DFT-r2SCAN predicts that MgTi3N in Pm-3m has a root-mean-square Fermi velocity of 0.32 ×10⁶ m/s, an electron–phonon coupling-weighted log-average phonon energy ħω_log of 24 meV, an Allen–Dynes root-mean-square phonon frequency ω2 of 30 meV, an Eliashberg function moment 2∫ω α²F(ω) dω of 310 meV², a phonon energy at which the cumulative electron-phonon coupling λ(ω) reaches half its total of 24 meV and a maximum phonon energy of 75 meV.
DFT-r2SCAN gives SrZr4Se8 in R-3m a root-mean-square Fermi velocity of 0.46 ×10⁶ m/s, an electron–phonon coupling-weighted log-average phonon energy ħω_log of 11 meV, an Allen–Dynes root-mean-square phonon frequency ω2 of 15 meV, an Eliashberg function moment 2∫ω α²F(ω) dω of 100 meV², a phonon energy at which the cumulative electron-phonon coupling λ(ω) reaches half its total of 11 meV and a maximum phonon energy of 34 meV.
DFT-r2SCAN gives SrAu5 in P6/mmm a root-mean-square Fermi velocity of 0.97 ×10⁶ m/s, an electron–phonon coupling-weighted log-average phonon energy ħω_log of 6.0 meV, an Allen–Dynes root-mean-square phonon frequency ω2 of 7.5 meV, an Eliashberg function moment 2∫ω α²F(ω) dω of 28 meV², a phonon energy at which the cumulative electron-phonon coupling λ(ω) reaches half its total of 5.5 meV and a maximum phonon energy of 23 meV.
DFT-r2SCAN gives L12 hafnium trialuminide a root-mean-square Fermi velocity of 0.94 ×10⁶ m/s, an electron–phonon coupling-weighted log-average phonon energy ħω_log of 21 meV, an Allen–Dynes root-mean-square phonon frequency ω2 of 26 meV, an Eliashberg function moment 2∫ω α²F(ω) dω of 270 meV², a phonon energy at which the cumulative electron-phonon coupling λ(ω) reaches half its total of 25 meV and a maximum phonon energy of 43 meV.
PBEsol + spin-orbit coupling gives LaAuSb2 in P4/nmm a root-mean-square Fermi velocity of 0.60 ×10⁶ m/s, an electron–phonon coupling-weighted log-average phonon energy ħω_log of 9.2 meV, an Allen–Dynes root-mean-square phonon frequency ω2 of 12 meV, an Eliashberg function moment 2∫ω α²F(ω) dω of 64 meV², a phonon energy at which the cumulative electron-phonon coupling λ(ω) reaches half its total of 11 meV and a maximum phonon energy of 20 meV.
DFT-r2SCAN gives Mo5As4 in I4/m a root-mean-square Fermi velocity of 0.42 ×10⁶ m/s, an electron–phonon coupling-weighted log-average phonon energy ħω_log of 20 meV, an Allen–Dynes root-mean-square phonon frequency ω2 of 22 meV, an Eliashberg function moment 2∫ω α²F(ω) dω of 210 meV², a phonon energy at which the cumulative electron-phonon coupling λ(ω) reaches half its total of 20 meV and a maximum phonon energy of 40 meV.
DFT-r2SCAN gives BaMg2 in P6_3/mmc a root-mean-square Fermi velocity of 0.41 ×10⁶ m/s, a sum of the spin-up and spin-down DOS at the Fermi energy of 0.72 per eV per atom, an electron–phonon coupling constant λ of 0.41, a transport electron-phonon coupling constant of 0.42, a median phonon energy weighted by α_tr²F(ω)/ω of 8.5 meV and a phonon energy at which the cumulative resistivity at 77 K reaches 50% of its total of 7.5 meV.